According to DFT-HSE06, the point defect Co<sub>i</sub> in Al<sub>2</sub>HfO<sub>5</sub> glass (mean over sites) (remark: this method failed its lab check; a learned potential made the glass; often metastable) has a (4+/3+) level relative to the valence band maximum of -0.08 eV and a (4+/3+) level's depth below the conduction band minimum of 5.81 eV.
At the r2SCAN+rVV10 level, Ba1 In1 Pd2 Sb1 [P4/nmm, tetragonal] shows an optical absorption per unit volume of a small spherical particle in water between 400 and 700 nm of 28 μm²/μm³ and an optical absorption per unit volume of a small spherical particle in water between 700 and 1350 nm of 4.9 μm²/μm³.
At the DFT-r2SCAN level, Co2 Ge1 Mn2 Si1 [Pmc2<sub>1</sub>, orthorhombic] (remark: metallic, and in good metals electrons carry most of the heat) shows a Pugh's ratio B/G of 2.09, a longitudinal wave speed c<sub>L</sub> of 6.07 km/s, a transverse wave speed c<sub>T</sub> of 3.28 km/s, a v<sub>m</sub> of 3.66 km/s, a θ<sub>Debye</sub> of 470 K and a minimum lattice thermal conductivity of 1.3 W m-1 K-1.
At the vdW-DF-C09 level, the point defect In<sub>Sr</sub> (4-fold site) in Hf1 O3 Sr1 [Cmcm, orthorhombic] (1 in 8) shows a net μ<sub>spin</sub> per cell of 1 μB and a highest spin magnetic moment among all atomic sites of 0.421 μB.
At the r2SCAN+rVV10 level, Fm-3m ZrN(100) on Pm-3m RbCaF3(110), fit 4 (remark: this method failed a lab check: work of separation) shows an ideal work of separation of 0.853 J/m^2.
According to DFT-r2SCAN, Al10 Au5 Gd2 Si2 [I4/mmm, tetragonal] has an avg. Bader charge (Gd) of 1.57 e, an avg. Bader charge (Au) of -3.45 e, an avg. Bader charge (Al) of 1.79 e and an avg. Bader charge (Si) of -1.91 e.
According to DFT-r2SCAN, Y2RuRhGa [Imm2] has a rhodium electric field gradient (V<sub>zz</sub>) of -15.8 ×10²¹ V/m², an EFG asymmetry (Rh) of 0.65, a gallium electric field gradient (V<sub>zz</sub>) of 12.3 ×10²¹ V/m², an EFG asymmetry (Ga) of 0.53, a Ga quadrupolar coupling constant C<sub>Q</sub> (absolute value) of 50.7 MHz and a max. NQR freq. (Ga) of 26.5 MHz.
At the r2SCAN+SOC level, Au1 F4 Li1 [C2/c, monoclinic] shows a r²SCAN energy gap with spin-orbit interaction of 2.60 eV.
At the DFT-r2SCAN level, Au1 Ge1 Sr1 [P-6m2, hexagonal] shows a visible transmittance T<sub>vis</sub> at a film thickness of 10 nm of 37 %, a bandwidth of hyperbolic dispersion of 0.26 eV and a ⟨ε<sub>2</sub>^inter⟩ (800–2500 nm) of 9.2.
At the HSE06+SOC level, electrons in the conduction band of Ba1 F8 In2 [C2/m, monoclinic] shows a Seebeck coefficient at 600 K and a carrier concentration of 1e+18 cm⁻³ of -489 μV/K, a Seebeck coefficient at 600 K and a carrier concentration of 1e+19 cm⁻³ of -294 μV/K and a Seebeck coefficient at 600 K and a carrier concentration of 1e+20 cm⁻³ of -121 μV/K.
At the DFT-r2SCAN level, Y2Ir3Al9 [Cmcm] shows an imaginary part of the dielectric constant due to interband transitions at 3 eV of 18 and an imaginary part of the dielectric constant due to interband transitions at 5 eV of 10.
According to DFT-r2SCAN, Yb3AgO6 [P-1] has a magnetic moment of 0.00 μ_B/atom.
At the DFT-r2SCAN level, Cd5 S5 Se1 Zn1 [P3m1, trigonal] shows a lowest optical phonon frequency at Γ (imaginary shown as negative) of 25.53 cm⁻¹, a lattice thermal conductivity (κ<sub>xx</sub> + κ<sub>yy</sub> + κ<sub>zz</sub>)/3 at 300 K of 9.380 W m-1 K-1, a lattice thermal conductivity perpendicular to the c axis at 300 K of 10.44 W m-1 K-1 and a lattice thermal conductivity (κ<sub>xx</sub> + κ<sub>yy</sub> + κ<sub>zz</sub>)/3 at 300 K with one isotope per element of 9.768 W m-1 K-1.
According to r2SCAN+SOC, electrons in the conduction band of F6 K1 P1 [R-3, rhombohedral] has a maximum power factor per unit relaxation time (PF/τ) at 300 K of 3.3 ×10¹⁰ W/(m K² s), a maximum power factor per unit relaxation time (PF/τ) at 600 K of 9.1 ×10¹⁰ W/(m K² s) and a maximum power factor per unit relaxation time (PF/τ) at 900 K of 16 ×10¹⁰ W/(m K² s).
At the DFT-r2SCAN level, Cs3 F7 Ge1 [P4/mbm, tetragonal] shows a mean Bader atomic volume of cesium of 34.6 Å³, a mean Bader atomic volume of germanium of 5.4 Å³ and a mean Bader atomic volume of fluorine of 15.6 Å³.
At the r2SCAN+rVV10 level, ITO glass (Sn:In = 73:27) (remark: a learned potential made the glass) shows an average Born dynamical charge of indium of 3.44 e, an average Born dynamical charge of oxygen of -2.11 e and an average Born dynamical charge of tin of 4.11 e.
At the DFT-r2SCAN level, Ag4 Mg6 Y1 [P-6m2, hexagonal] shows a Re ε<sub>r</sub> at 633 nm wavelength of -9.3 and an absorptive part ε<sub>2</sub> of the complex permittivity for 633 nm light of 13.
According to DFT-HSE06, Se5 Sn1 Te3 W3 [P3m1, trigonal] (remark: doubtful: it includes the strain energy of another functional's geometry) has a formation energy from the elements of -0.04 eV per atom.
At the r2SCAN+rVV10 level, Mo(110) on bixbyite-type Y<sub>2</sub>O<sub>3</sub>(110) shows an interfacial spacing d of 2.31 Å.
According to DFT-HSE06, Co1 S2 Zn1 [R3m, rhombohedral] has a calculated E<sub>g</sub> (direct) of 2.69 eV.
According to DFT-HSE06, Cd1 S3 Se1 Zn3 [R3m, rhombohedral] (+1.5% shear strain between [0001] and [11-20]) has a lowest optical phonon frequency at Γ (imaginary shown as negative) of 43.42 cm⁻¹.
At the r2SCAN+U level, Nb1 O4 Ti1 [I4<sub>1</sub>md, tetragonal] shows a mean Bader atomic volume of titanium of 8.2 Å³, a mean Bader atomic volume of niobium of 8.9 Å³ and a mean Bader atomic volume of oxygen of 12.8 Å³.
At the DFT-r2SCAN level, Bi1 Ge5 La8 [I-4, tetragonal] shows an elastic stiffness constant C<sub>11</sub> of 96.3 GPa, an elastic stiffness constant C<sub>12</sub> of 27.6 GPa, an elastic stiffness constant C<sub>13</sub> of 28.3 GPa, an elastic stiffness constant C<sub>33</sub> of 103 GPa, an elastic stiffness constant C<sub>44</sub> of 25.8 GPa and an elastic stiffness constant C<sub>66</sub> of 24.0 GPa.
According to DFT-r2SCAN, Hf1 Sb2 Sc1 [R-3m, rhombohedral] has a Sc 3d projected DOS at the Fermi level (states/eV per Sc atom) of 0.60, a Hf 5d projected DOS at the Fermi level (states/eV per Hf atom) of 1.03, a Sb 5s projected DOS at the Fermi level (states/eV per Sb atom) of 0.007 and a Sb 5p projected DOS at the Fermi level (states/eV per Sb atom) of 0.11.
According to r2SCAN+U, Co1 Ir1 O6 Sr1 [P312, trigonal] has a magnetic moment of 0.00 μ_B/atom.
At the r2SCAN+U level, As1 Mn1 O6 Zn1 [P-31c, trigonal] shows a site-resolved magnetic moment (Mn) of 2.53 μB and a site-resolved magnetic moment (O) of -0.15 μB.
At the r2SCAN+rVV10 level, Mn1 Rh1 [R-3m, rhombohedral] (remark: not the ground state; doubtful) shows an electronic density of states near the Fermi level (within about 0.2 eV) of 1.149 states/eV per atom and a mean magnitude of the group velocity on the Fermi surface of 3.715 10⁵ m/s.
At the DFT-r2SCAN level, Ge2Sb2SeTe4 [Cm] shows a lattice constant a of 13.39 Å, a lattice parameter b of 5.995 Å and a lattice constant c of 9.460 Å.
At the DFT-r2SCAN level, Ag6 O8 Se1 Si1 [I4<sub>1</sub>/amd, tetragonal] shows a 2p orbital population per O atom (occupied states) of 5.0 and an E<sub>F</sub>-referenced center of mass of the occupied O 2p partial DOS of -4.40 eV.
At the r2SCAN+rVV10 level, Al3 Cl12 Y1 [P3<sub>1</sub>12, trigonal] shows an yttrium electric field gradient (V<sub>zz</sub>) of 3.89 ×10²¹ V/m² and an EFG asymmetry (Y) of 0.53.
According to r2SCAN+rVV10, Ba19In9N9 [C2/m] has a formation energy from the elements of -0.66 eV per atom.
According to r2SCAN+SOC, p-type transport in Cu1 Dy1 O8 W2 [P-1, triclinic] (remark: The undoped crystal's own electrons and holes change the coefficient by 10 μV/K or more up to 10¹⁸ per cm³ at 900 K, and the second set's often at heavier doping and lower temperature too. Those values hang on the gap, and on giving electrons and holes the same relaxation time. r2SCAN usually makes a gap too narrow. In the DFT code and without spin-orbit coupling, HSE06 gives these bands a gap of 2.37 eV) has a Seebeck coefficient at 600 K and a carrier concentration of 1e+18 cm⁻³ of 751 μV/K, a Seebeck coefficient at 600 K and a carrier concentration of 1e+19 cm⁻³ of 552 μV/K, a Seebeck coefficient at 600 K and a carrier concentration of 1e+20 cm⁻³ of 355 μV/K and a Seebeck coefficient at 600 K and a carrier concentration of 1e+21 cm⁻³ of 165 μV/K.